When monoclinic Rb3Na2OsO6 (No. 12) is calculated with r²SCAN, the E_above_hull is 34 meV per atom, the cohesive energy is 3.97 eV atom⁻¹, the total DOS at the Fermi energy is 0.13 per eV per atom, the band-structure Sommerfeld coefficient γ_band is 3.8 mJ/(mol K²), the crystallographic density Dx is 5.23 g/cm^3 and the formation energy with SOC is -1.505 eV atom⁻¹.
We ran r²SCAN on tetragonal Ta4MoIr5 (No. 123) and found that its E_above_hull is 52 meV per atom, its cohesive energy is 7.88 eV atom⁻¹, its total DOS at the Fermi energy is 0.70 per eV per atom, its band-structure Sommerfeld coefficient γ_band is 16.4 mJ/(mol K²), its crystallographic density Dx is 18.95 g/cm^3 and its formation energy with SOC is -0.576 eV atom⁻¹.
We ran r²SCAN on CrFe3Rh12 (P4/mmm) and found that its E_above_hull is 12 meV per atom, its cohesive energy is 5.29 eV atom⁻¹, its total DOS at the Fermi energy is 0.82 per eV per atom, its band-structure Sommerfeld coefficient γ_band is 31.0 mJ/(mol K²) and its crystallographic density Dx is 11.18 g/cm^3.
When Gd2AuGe (Amm2) is calculated with r²SCAN, the E_above_hull is 1 meV per atom, the cohesive energy is 4.74 eV atom⁻¹, the total DOS at the Fermi energy is 0.56 per eV per atom, the band-structure Sommerfeld coefficient γ_band is 5.28 mJ/(mol K²), the crystallographic density Dx is 9.95 g/cm^3 and the formation energy with SOC is -0.921 eV atom⁻¹.
When orthorhombic ScNi2SiH (No. 63) is calculated with r²SCAN, the E_above_hull is 2 meV per atom, the cohesive energy is 4.78 eV atom⁻¹, the total DOS at the Fermi energy is 0.33 per eV per atom, the band-structure Sommerfeld coefficient γ_band is 3.85 mJ/(mol K²) and the crystallographic density Dx is 5.57 g/cm^3.
When hexagonal Sc3Rh3Ge2As (No. 189) is calculated with r²SCAN, the E_above_hull is 64 meV per atom, the cohesive energy is 5.41 eV atom⁻¹, the total DOS at the Fermi energy is 0.39 per eV per atom, the band-structure Sommerfeld coefficient γ_band is 8.28 mJ/(mol K²) and the crystallographic density Dx is 7.46 g/cm^3.
When Ti5Al2C3 MAX phase is calculated with r²SCAN, the E_above_hull is 0.0 meV per atom, the cohesive energy is 6.19 eV atom⁻¹, the total DOS at the Fermi energy is 0.31 per eV per atom, the band-structure Sommerfeld coefficient γ_band is 7.4 mJ/(mol K²) and the crystallographic density Dx is 4.16 g/cm^3.
In the lab, YPt (phase not stated) shows a formation enthalpy of -208 kJ/mol, or -1.078 eV/atom (298 K, high temperature calorimetry). When orthorhombic YPt (No. 63) is calculated with r²SCAN, the E_above_hull is 10 meV per atom, the cohesive energy is 6.24 eV atom⁻¹, the total DOS at the Fermi energy is 0.68 per eV per atom, the band-structure Sommerfeld coefficient γ_band is 3.20 mJ/(mol K²), the crystallographic density Dx is 10.65 g/cm^3 and the formation energy with SOC is -1.308 eV atom⁻¹.
When La4Rh2Zn5 (P2/m) is calculated with r²SCAN, the E_above_hull is 108 meV per atom, the cohesive energy is 3.54 eV atom⁻¹, the total DOS at the Fermi energy is 0.72 per eV per atom, the band-structure Sommerfeld coefficient γ_band is 18.7 mJ/(mol K²) and the crystallographic density Dx is 6.98 g/cm^3.
When TaNbW (Cmcm) is calculated with r²SCAN, the E_above_hull is 22 meV per atom, the cohesive energy is 7.50 eV atom⁻¹, the total DOS at the Fermi energy is 0.95 per eV per atom, the band-structure Sommerfeld coefficient γ_band is 6.72 mJ/(mol K²), the crystallographic density Dx is 14.71 g/cm^3 and the formation energy with SOC is -0.043 eV atom⁻¹.
We ran r²SCAN on tetragonal Ru2Sn3 (No. 116) and found that its E_above_hull is 0.0 meV per atom, its cohesive energy is 4.63 eV atom⁻¹, its total DOS at the Fermi energy is 0.04 per eV per atom, its band-structure Sommerfeld coefficient γ_band is 0.45 mJ/(mol K²), its crystallographic density Dx is 9.69 g/cm^3 and its formation energy with SOC is -0.147 eV atom⁻¹.
When cubic TiVMo2 (No. 216) is calculated with r²SCAN, the E_above_hull is 52 meV per atom, the cohesive energy is 5.23 eV atom⁻¹, the total DOS at the Fermi energy is 0.88 per eV per atom, the band-structure Sommerfeld coefficient γ_band is 8.32 mJ/(mol K²) and the crystallographic density Dx is 7.88 g/cm^3.
We ran r2SCAN+rVV10 on tetragonal Ba2ScPd3Sb4 (No. 115) and found that its E_above_hull is 55 meV per atom, its cohesive energy is 4.29 eV atom⁻¹, its total DOS at the Fermi energy is 0.34 per eV per atom, its band-structure Sommerfeld coefficient γ_band is 8.1 mJ/(mol K²), its crystallographic density Dx is 7.39 g/cm^3 and its formation energy with SOC is -0.967 eV atom⁻¹.
We ran r²SCAN on TaMnPt2 (P4/mmm) and found that its E_above_hull is 103 meV per atom, its cohesive energy is 6.26 eV atom⁻¹, its total DOS at the Fermi energy is 0.27 per eV per atom, its band-structure Sommerfeld coefficient γ_band is 2.52 mJ/(mol K²), its crystallographic density Dx is 17.26 g/cm^3 and its formation energy with SOC is -0.618 eV atom⁻¹.
When Ta4Nb5V (P4/mmm) is calculated with r²SCAN, the E_above_hull is 39 meV per atom, the cohesive energy is 6.85 eV atom⁻¹, the total DOS at the Fermi energy is 1.28 per eV per atom, the band-structure Sommerfeld coefficient γ_band is 30.1 mJ/(mol K²), the crystallographic density Dx is 11.62 g/cm^3 and the formation energy with SOC is 0.012 eV atom⁻¹.
When monoclinic Ba5Pt2Zn5 (No. 12) is calculated with r²SCAN, the E_above_hull is 59 meV per atom, the cohesive energy is 2.84 eV atom⁻¹, the total DOS at the Fermi energy is 0.67 per eV per atom, the band-structure Sommerfeld coefficient γ_band is 19.1 mJ/(mol K²), the crystallographic density Dx is 6.22 g/cm^3 and the formation energy with SOC is -0.420 eV atom⁻¹.
We ran r²SCAN on orthorhombic La3GaGe (No. 59) and found that its E_above_hull is 77 meV per atom, its cohesive energy is 4.38 eV atom⁻¹, its total DOS at the Fermi energy is 0.66 per eV per atom, its band-structure Sommerfeld coefficient γ_band is 7.75 mJ/(mol K²) and its crystallographic density Dx is 6.33 g/cm^3.
We ran r2SCAN+rVV10 on monoclinic CsCuPuCl6 (No. 5) and found that its E_above_hull is 74 meV per atom, its cohesive energy is 3.70 eV atom⁻¹, its total DOS at the Fermi energy is 0.72 per eV per atom, its band-structure Sommerfeld coefficient γ_band is 15.21 mJ/(mol K²), its crystallographic density Dx is 3.70 g/cm^3 and its formation energy with SOC is -1.872 eV atom⁻¹.
When PtSn4 (Ccce) is calculated with r²SCAN, the E_above_hull is 43 meV per atom, the cohesive energy is 3.96 eV atom⁻¹, the total DOS at the Fermi energy is 0.29 per eV per atom, the band-structure Sommerfeld coefficient γ_band is 3.40 mJ/(mol K²), the crystallographic density Dx is 9.29 g/cm^3 and the formation energy with SOC is -0.206 eV atom⁻¹.
We ran r²SCAN on trigonal Ba3SrTe2O9 (No. 164) and found that its E_above_hull is 100 meV per atom, its cohesive energy is 4.84 eV atom⁻¹, its total DOS at the Fermi energy is 0.01 per eV per atom, its band-structure Sommerfeld coefficient γ_band is 0.3 mJ/(mol K²), its crystallographic density Dx is 6.19 g/cm^3 and its formation energy with SOC is -2.298 eV atom⁻¹.
When Ni8PtAs2 (Cm) is calculated with r²SCAN, the E_above_hull is 101 meV per atom, the cohesive energy is 4.49 eV atom⁻¹, the total DOS at the Fermi energy is 0.83 per eV per atom, the band-structure Sommerfeld coefficient γ_band is 21.6 mJ/(mol K²), the crystallographic density Dx is 10.28 g/cm^3 and the formation energy with SOC is -0.072 eV atom⁻¹.
We ran r²SCAN on cubic YZn13 (No. 226) and found that its E_above_hull is 11 meV per atom, its cohesive energy is 1.85 eV atom⁻¹, its total DOS at the Fermi energy is 0.25 per eV per atom, its band-structure Sommerfeld coefficient γ_band is 8.3 mJ/(mol K²) and its crystallographic density Dx is 7.29 g/cm^3.
We ran r²SCAN on rhombohedral PtAg6Au8 (No. 148) and found that its E_above_hull is 64 meV per atom, its cohesive energy is 3.36 eV atom⁻¹, its total DOS at the Fermi energy is 0.27 per eV per atom, its band-structure Sommerfeld coefficient γ_band is 9.8 mJ/(mol K²), its crystallographic density Dx is 15.16 g/cm^3 and its formation energy with SOC is -0.002 eV atom⁻¹.
When tetragonal Cr2MnCo5 (No. 139) is calculated with r²SCAN, the E_above_hull is 171 meV per atom, the cohesive energy is 4.12 eV atom⁻¹, the total DOS at the Fermi energy is 0.85 per eV per atom, the band-structure Sommerfeld coefficient γ_band is 16.00 mJ/(mol K²) and the crystallographic density Dx is 7.96 g/cm^3.